Computed values

crystal; space group; functional; result
Zn₁₃In; Fm3̄c; DFT-r2SCAN; "average net Bader charge per Zn atom -0.03 e; average net Bader charge per In atom 0.38 e"
BaCaPdAl; R3m; r²SCAN+rVV10; "average net Bader charge per Ba atom 0.86 e; average net Bader charge per Ca atom 0.94 e; average net Bader charge per Pd atom -2.49 e; average net Bader charge per Al atom 0.68 e"
TlGa₂Cl₈; C2/m; r²SCAN+rVV10; "average net Bader charge per Tl atom 1.06 e; average net Bader charge per Ga atom 1.64 e; average net Bader charge per Cl atom -0.54 e"
LaMgZn2Ga2; P-3m1; DFT-r2SCAN; "average net Bader charge per La atom 1.39 e; average net Bader charge per Mg atom 1.57 e; average net Bader charge per Zn atom -0.60 e; average net Bader charge per Ga atom -0.88 e"
SrGa; P1̄; DFT-r2SCAN; "average net Bader charge per Sr atom 1.25 e; average net Bader charge per Ga atom -1.25 e"
Ti2Pt3Ga; P2/m; DFT-r2SCAN; "average net Bader charge per Ti atom 1.42 e; average net Bader charge per Pt atom -1.21 e; average net Bader charge per Ga atom 0.79 e"
C14H18; P21/c; r²SCAN+rVV10; "average net Bader charge per C atom -0.04 e; average net Bader charge per H atom 0.03 e"
ordered Ta₀.₅Nb₀.₅Te₂; P1; r²SCAN+rVV10; "average net Bader charge per Ta atom 1.16 e; average net Bader charge per Nb atom 1.19 e; average net Bader charge per Te atom -0.59 e"
LaNiSb; P6̄m2; DFT-r2SCAN; "average net Bader charge per La atom 1.54 e; average net Bader charge per Ni atom -0.58 e; average net Bader charge per Sb atom -0.97 e"
Sc5Co2Ga; I4/mcm; DFT-r2SCAN; "average net Bader charge per Sc atom 1.31 e; average net Bader charge per Co atom -2.11 e; average net Bader charge per Ga atom -2.31 e"
Nb5SnB2; I4/mcm; DFT-r2SCAN; "average net Bader charge per Nb atom 0.82 e; average net Bader charge per Sn atom -1.32 e; average net Bader charge per B atom -1.39 e"
CrTiO₄; P2/c; r²SCAN+U; "average net Bader charge per Cr atom 2.11 e; average net Bader charge per Ti atom 2.40 e; average net Bader charge per O atom -1.13 e"